## Au2Al (Cmc2_1)
GGA-PBEsol results
atomic volume: 16.9 A^3/atom